Computed values

At the Boltzmann equation in the hybrid HSE06+D3 level, BiSbSeBr (space group R-3m) (temperature: 300) (remark: without scattering by electrons, k-mesh untested) shows an average lattice thermal conductivity at room temperature (HSE06) of 2.52 W m⁻¹ K⁻¹, a lowest principal lattice thermal conductivity (LTC) at room temperature from an HSE06 phonon BTE calculation of 0.66 W m⁻¹ K⁻¹ and a κL anisotropy (max/min) at room temperature from the HSE06 phonon BTE of 5.25.